First-principles data

Formula & Space group & System & Method & Remark & Result \\
\hline
alpha-Al$_{2}$O$_{3}$ & R$\bar{3}$c, rhombohedral & nearest-neighbor Zn$_\text{Al}$–Si$_\text{Al}$ pair & DFT-HSE06 & - & metastable (-/2-) level relative to the valence band maximum 6.63 eV; metastable (-/2-) level's depth below the conduction band minimum 1.48 eV \\
MgO & Fm$\bar{3}$m, cubic & nearest-neighbor H$_\text{i}$–v$_\text{O}$ pair & DFT-HSE06 & - & metastable (3+/2+) level relative to the valence band maximum 2.21 eV; metastable (3+/2+) level's depth below the conduction band minimum 4.33 eV \\
rutile GeO$_{2}$ & P4$_{2}$/mnm, tetragonal & nearest-neighbor H$_\text{i}$–N$_\text{O}$ pair & PBE0 & - & metastable (2+/+) level relative to the valence band maximum 0.53 eV \\
wurtzite AlN & - & nearest-neighbor v$_\text{N}$–Si$_\text{Al}$ pair & DFT-r2SCAN & Si_Al–v_N(+4) may not be converged & metastable (4+/3+) level relative to the valence band maximum -0.07 eV \\
monoclinic ZrO$_{2}$ & - & nearest-neighbor Ta$_\text{Zr}$–N$_\text{O}$ pair & DFT-r2SCAN & - & metastable (5+/4+) level relative to the valence band maximum 0.63 eV; metastable (4+/3+) level relative to the valence band maximum 0.19 eV; metastable (3+/2+) level relative to the valence band maximum 1.07 eV; metastable (2+/+) level relative to the valence band maximum 0.76 eV; metastable (+/0) level relative to the valence band maximum 0.64 eV \\
zinc-blende InP & F$\bar{4}$3m, cubic & nearest-neighbor Se$_\text{P}$–O$_\text{P}$ pair & DFT-HSE06 & - & metastable (2+/+) level relative to the valence band maximum 0.94 eV; metastable (2+/+) level's depth below the conduction band minimum 0.41 eV \\
ordered Hf$_{0.5}$Zr$_{0.5}$O$_{2}$ & Pc, monoclinic & nearest-neighbor Al$_\text{Zr}$–Al$_\text{Hf}$ pair, modeled as an ordered alloy & DFT-r2SCAN & - & metastable (-/2-) level relative to the valence band maximum 0.43 eV \\
m-HfO$_{2}$ & - & nearest-neighbor Lu$_\text{Hf}$–Ba$_\text{Hf}$ pair & PBE0 & the host may rearrange around Ba_Hf–Lu_Hf(-1) & metastable (-/2-) level relative to the valence band maximum 2.27 eV \\
zinc-blende AlAs & - & nearest-neighbor v$_\text{Al}$–Be$_\text{Al}$ pair & DFT-HSE06 & Be_Al–v_Al can rearrange into a lower defect & metastable (-/2-) level relative to the valence band maximum 0.97 eV; metastable (-/2-) level's depth below the conduction band minimum 1.12 eV \\
zircon-type HfSiO$_{4}$ & - & nearest-neighbor H$_\text{i}$–v$_\text{O}$ pair & DFT-HSE06 & - & metastable (3+/2+) level relative to the valence band maximum 4.22 eV; metastable (3+/2+) level's depth below the conduction band minimum 3.02 eV; metastable (0/-) level relative to the valence band maximum 5.13 eV; metastable (0/-) level's depth below the conduction band minimum 2.11 eV \\
monoclinic Ga$_{2}$O$_{3}$ & - & nearest-neighbor O$_\text{i}$–Ti$_\text{Ga}$ pair & DFT-HSE06 & - & metastable (+/0) level relative to the valence band maximum 2.69 eV; metastable (+/0) level's depth below the conduction band minimum 1.49 eV; metastable (0/-) level relative to the valence band maximum 2.19 eV; metastable (0/-) level's depth below the conduction band minimum 1.99 eV \\
zinc-blende CdTe & - & v$_\text{Te}$ center & DFT-r2SCAN & - & metastable (+/0) level relative to the valence band maximum 0.27 eV \\